First-principles data

According to r2SCAN, LaRuRh2B (space group P4/mmm) has a unit-cell volume (Z = 1) of 77.10 Å³.